crystal & symmetry & system & functional & remark & result & measured \\
\hline
rhombohedral BiTlS2 & R-3m & F substitutional on S (F_S) & HSE06 hybrid DFT & - & ε(+/0) − Ev 0.83 eV; Ec − ε(+/0) 0.00 eV & - \\
LaGa2(0001) [P6/mmm] on top of CuGaS2(110) [I-42d] & - & - & r²SCAN+rVV10 & - & closest atomic contact across the interface 2.80 Å; interfacial dipole shift -1.47 eV & - \\
Zr12In3Al & P4/mmm & - & r2SCAN meta-GGA & - & width of the photon-energy range with hyperbolic dispersion 0.00 eV; ⟨ε2^inter⟩ (800–2500 nm) 50 & - \\
tetragonal SmOCl & P4/nmm & - & r2SCAN meta-GGA & - & position of the strongest Raman peak 501 1/cm; isotropic average of the electronic dielectric tensor 4.06 & - \\
trigonal Ho2O2Se & P-3m1 & at 300 kelvin & r2SCAN meta-GGA & - & a-axis phonon thermal conductivity κph 18 W/m-K; LTC along the b-axis 18 W/m-K; κph ∥ c 11 W/m-K & - \\
Al5PBi2Sb2 & R3m & +1.6% biaxial strain in the (0001) plane & GAM & - & softest optical mode frequency at q = 0 (negative if unstable) 30.21 1/cm & - \\
rock-salt LuN & - & - & DFT (PBE) & - & formation energy per atom -1.7 eV atom⁻¹ & formation enthalpy -339 kJ/mol (rock salt) \\
triclinic In2ZnSe2S2 & P1 & F substitutional on Se (F_Se), 1a (0.13, 0.64, 0.73), allowed μi giving the lowest defect ΔHf & r²SCAN+rVV10 with HSE06 band edges & further charges may be stable & formation energy at the VBM for charge state +1 -0.08 eV; formation energy at the VBM for charge state -1 2.98 eV & - \\
SnTe5 & P2/m & - & r²SCAN+rVV10 & - & density of states at the Fermi energy 0.40 per eV per atom & - \\
monoclinic Ga2Au3Pd & C2/m & - & r2SCAN meta-GGA & - & Au–Ga nearest-neighbor distance 2.55 Å; Pd–Ga nearest-neighbor distance 2.55 Å & - \\
orthorhombic HfLa2O5 & Cmcm & at 300 kelvin & r2SCAN meta-GGA & - & force from third-order IFCs as % of that from second-order IFCs at classical thermal displacements 15; four-phonon share of heat-carrying phonon scattering in per cent 7; off-diagonal contribution to lattice thermal conductivity in percent 6 & - \\
Sc2TaFe & Imm2 & - & DFT (PBEsol) & - & V/N 18 Å³/atom & - \\
Mg2CdZnSe4 & I-42m & interstitial H & HSE06 hybrid DFT & - & ε(+/−) − Ev 1.88 eV; Ec − ε(+/−) 0.84 eV & - \\
tetragonal Mg6LaSi2 & P4/mmm & - & r2SCAN meta-GGA & - & number of 5d electrons per lanthanum atom in filled states 2.5; DOS-weighted average of E − EF over occupied La 5d states -2.24 eV; number of 4f electrons per lanthanum atom in filled states 0.2; DOS-weighted average of E − EF over occupied La 4f states -1.50 eV; number of 3p electrons per silicon atom in filled states 3.6; DOS-weighted average of E − EF over occupied Si 3p states -2.84 eV & - \\
monoclinic Pd3NiSe8 & C2/m & - & r²SCAN+rVV10 & - & resistivity–mean free path product along the worst axis 19.5 ×10⁻¹⁶ Ω m² & - \\
orthorhombic ordered Mg0.75Hg0.25Se & Pmn2_1 & (1 1 0) surface, MgSe-terminated, with MgSe and MgSe beneath & r²SCAN+rVV10 & - & isotropic part of the surface stress tensor (positive for tension) 0.3 N/m & - \\
BaAg2CrSe4 & I222 & - & r²SCAN+rVV10 & - & crystal density 5.80 g/cm3 & - \\
cubic Mn7CdO12 & - & - & r²SCAN+U & - & Cd 4d partial density of states at the Fermi level per eV per Cd atom 0.00; Mn 3d partial density of states at the Fermi level per eV per Mn atom 0.18; O 2p partial density of states at the Fermi level per eV per O atom 0.080 & - \\
LaY3Sc & C2/c & - & r2SCAN meta-GGA & - & magnetic moment per atom 0.0 μ_B/atom & - \\
hexagonal RhNi6Fe & P-6m2 & - & r2SCAN meta-GGA & - & V/N 11 Å³/atom & - \\
orthorhombic IrV12Si3 & Pmmm & - & r2SCAN meta-GGA & - & real part of the dielectric function at 633 nm -4.8; imaginary part of the relative permittivity at 633 nm 31 & - \\
A15 Nb3Te & - & - & MS-B86bl & - & V/N 18 Å³/atom & - \\
orthorhombic FeMgTl2F6 & Immm & - & HSE06 hybrid DFT & - & maximum absolute site-projected moment within Fe spheres 3.52 Bohr magnetons & - \\
rhombohedral YAsO3 & R3m & keeping the InAsO3 lattice & rSCAN & - & calculated minimum vertical band gap 4.885 eV & - \\
amorphous silicon aluminum oxynitride (Si0.58Al0.42O0.632N0.772) & - & - & r²SCAN+rVV10 & a learned potential made the glass & volumetric mass density 2.93 g/cm3 & - \\
ZrWMn & Imma & - & r2SCAN meta-GGA & - & largest sphere-integrated spin magnetic moment 2.47 Bohr magnetons; energy by which the best altermagnetic configuration is favored over the best non-altermagnetic one -232 meV per magnetic atom & - \\
monoclinic Mo3Bi2O12 & P2_1/c & - & r2SCAN meta-GGA & - & ∂Eg/∂p -99.9 meV/GPa; calculated volumetric deformation potential of the energy gap 5.02 eV; calculated dE_g^dir/d ln V 4.52 eV; incompressibility K 50.3 GPa & - \\
monoclinic In3BiTe6 & P2_1/m & In-on-Bi antisite defect (In_Bi) & r²SCAN+rVV10 with HSE06 band edges & further charges may be stable & ε(−/2−) − Ev 0.01 eV; Ec − ε(−/2−) 0.23 eV & - \\
Na7Sr8Mn8CoH48 & P1 & - & HSE06 hybrid DFT & - & calculated energy gap 2.2 eV & - \\
hexagonal Ti6Si2B & P-62m & - & r2SCAN meta-GGA & - & number of 3d electrons per titanium atom in filled states 2.9; DOS-weighted average of E − EF over occupied Ti 3d states -1.33 eV; number of 3p electrons per silicon atom in filled states 3.2; DOS-weighted average of E − EF over occupied Si 3p states -2.79 eV; number of 2p electrons per boron atom in filled states 2.8; DOS-weighted average of E − EF over occupied B 2p states -2.25 eV & - \\
Zr3Al3C5(0001) [P6_3/mmc] on top of SrIn2O4(100) [Pnma] & - & - & r²SCAN+rVV10 & - & closest atomic contact across the interface 1.81 Å; interfacial dipole shift -0.54 eV & - \\
orthorhombic Pt8Ti2Ge & Immm & - & r2SCAN meta-GGA & - & unscreened plasma energy of the conduction electrons 2.13 eV; smallest eigenvalue of the unscreened plasma frequency tensor 1.89 eV; lowest plasmon frequency 23.36 eV; solar-weighted absorptance of an optically thick sample 41 %; luminous transmittance T_lum for a 10 nm thin film 12 %; width of the photon-energy range with hyperbolic dispersion 0.00 eV & - \\